mBEEF predicts that HgMg3TeSe3 (space group Ima2, #46) has an atomic volume of 29 Å³/atom.
r²SCAN gives CuCoIrS4 (space group Imma) an atomic volume of 16 Å³/atom.